Calculated properties

| compound | space group | functional | remark | result |
|---|---|---|---|---|
| LaRhGe | No. 129 | DFT-r2SCAN | - | unit cell volume (6 atoms) 132.2 Å³ |
| spinel MgV2O4 | No. 227 | SevenNet-l3i5 (machine-learned potential) | not the ground state | unit-cell volume (56 atoms) 624.6 Å³; volume per atom 11.15 Å³ |